Simulation summary

Task: estimate the r2SCAN+rVV10 result for TlPbLaBr6 [P-31c].
Answer: atomic volume 38.6 A^3/atom

Task: estimate the r2SCAN+rVV10 result for amorphous Ge-Se-Sb (33 at.% Se and 18 at.% Sb, balance Ge) (remark: a learned potential made the glass).
Answer: density d 5.14 g/cm^3

Q: What does r2SCAN give for Mg3Pd2Pt [P-3m1]?
A: The interband ε2 at 3 eV is 7.3 and the interband ε2 at 5 eV is 4.2.

Task: estimate the r2SCAN+rVV10 result for RbScGeCl₆ [#149].
Answer: formation energy relative to the convex hull 39 meV per atom, E_coh 3.83 eV per atom and ρ_calc 2.52 g/cm^3